## CsKB6H6 (F-43m)
GGA-PBEsol results
cell volume: 759.7 Å³
number of formula units Z: 4

## MoCr2 (No. 194)
r²SCAN results
cell volume: 155.4 Å³
number of formula units Z: 4

## InAl15Si8Se8 (No. 5)
r²SCANh results
cell volume: 1512 Å³
number of formula units Z: 2

## AgAlS2 (No. 160)
AM05 results
cell volume (hexagonal axes, Z = 3): 218.6 Å³

## Ba2SrWO6 (P21/c)
HSE results
cell volume (Z = 2): 315.8 Å³
volume per atom: 15.79 Å³

## Ca3P4O13 (No. 15)
r²SCAN results
cell volume: 991.2 Å³
number of formula units Z: 4

## Ti4RuPtSi4 (No. 12)
GGA-PBEsol results
cell volume: 292.1 Å³
number of atoms in the cell: 20

## Rb2FeF6 (No. 139)
r²SCAN results
cell volume (Z = 2): 300.1 Å³
volume per atom: 16.67 Å³